Computed values

With r2SCAN, we obtain for Rb₂Hg₇ [P3̄m1] a phonon energy below which half of the resistivity at 77 K lies of 2.7 meV.
With r2SCAN+rVV10, we obtain for CaSn3Se4 [Cmmm] a field gradient Vzz (Ca) of -0.08 ×10²¹ V/m², a quadrupole coupling size (Ca) of 0.081 MHz and a highest NQR line (Ca) of 0.017 MHz.
With HSE06, we obtain for Ti on Al's site in DyAl3Cl12 [P3112] (site 6c at 0.03 0.44 0.27) (remark: 4f levels left out) a transition level above valence band (+1/0) of 2.13 eV, a transition level below conduction band (+1/0) of 3.58 eV, a transition level above valence band (0/-1) of 5.43 eV and a transition level below conduction band (0/-1) of 0.27 eV.
Calculations on La₂IrPtZn [P4/nmm] with r2SCAN yield an absorption of a small sphere in water (400 to 700 nm) of 14 μm²/μm³ and an absorption of a small sphere in water (700 to 1350 nm) of 5.1 μm²/μm³.
Calculations on Li₂Ba₂AsBi [Pmma] with HSE06 yield a volume of 30 Å³/atom.
With r2SCAN, we obtain for Mn₁₃Fe₂ [P1̄] a volume of 14 Å³/atom.
With HSE06, we obtain for interstitial Sc in Sc6TeO12 [R-3] a transition level above valence band (+3/+1) of 3.40 eV and a transition level below conduction band (+3/+1) of 2.00 eV.
Calculations on K₂AuSb [Cmcm] with r2SCAN+rVV10 yield an electron mass (along c) of 0.17 m_e, an electron mass (along a) of 0.67 m_e and an electron mass (along b) of 0.77 m_e.
Calculations on holes in ScO2 [C2/m] with HSE06 + spin-orbit coupling yield a Seebeck coefficient at 600 K (doping 1e+18 per cm³) of 798 μV/K, a Seebeck coefficient at 600 K (doping 1e+19 per cm³) of 600 μV/K, a Seebeck coefficient at 600 K (doping 1e+20 per cm³) of 402 μV/K and a Seebeck coefficient at 600 K (doping 1e+21 per cm³) of 212 μV/K.
With r2SCAN, we obtain for Ca₅Cu₂N₄ [P4/ncc] an energy above hull of 0.0 meV/atom, a cohesive energy of 4.19 eV/atom and a density of 3.26 g/cm³.
Calculations on N on O's site in Ruddlesden–Popper Sr3Ti2O7 [I4/mmm] (site 8g at 0 0.5 0.1, in the growth that favours it most) with r2SCAN with HSE06 band edges yield a formation energy with Fermi level at valence band top (charge +3) of -2.42 eV, a formation energy with Fermi level at valence band top (charge +2) of -1.29 eV, a formation energy with Fermi level at valence band top (charge 0) of 2.04 eV and a formation energy with Fermi level at valence band top (charge -1) of 3.59 eV.
With r2SCAN, we obtain for ScTa₁₂As₈S₈ [R3m] an energy of formation of -1.0 eV/atom.
With r2SCAN+rVV10, we obtain for VSe3 [P21/m] (at 600 K) a lattice thermal conductivity of 1.7 W/(m K), an isotopically pure lattice thermal conductivity of 1.7 W/(m K), a lattice thermal conductivity in 100 nm grains of 1.4 W/(m K), a lattice thermal diffusivity of 0.89 mm²/s, an isochoric heat capacity of 1.87 MJ/(m³ K) and a heat capacity weighted anharmonic linewidth percent of frequency of 4.5.
With r2SCAN+rVV10, we obtain for BiSb [Pmma] a states at the Fermi level per eV per atom of its element (Bi 6s) of 0.011, a states at the Fermi level per eV per atom of its element (Bi 6p) of 0.084, a states at the Fermi level per eV per atom of its element (Sb 5s) of 0.016 and a states at the Fermi level per eV per atom of its element (Sb 5p) of 0.064.
Calculations on LaYO₃ [Imma] with r2SCAN yield an elastic constant (C44) of 64.2 GPa, an elastic constant (C55) of 45.1 GPa and an elastic constant (C66) of 60.0 GPa.
With r2SCAN, we obtain for Ca₂YPt₄Ga₃ [P4̄m2] an absorption of a small sphere in water (400 to 700 nm) of 23 μm²/μm³ and an absorption of a small sphere in water (700 to 1350 nm) of 6.0 μm²/μm³.